{"formula": "scandium(III) telluride", "sg": "No. 148", "case": "absolute temperature 300 K", "xc": "r2SCAN+rVV10", "frequency below which heat is carried in 100 nm grains (50%) [cm-1]": 47, "frequency below which heat is carried in 100 nm grains (90%) [cm-1]": 104}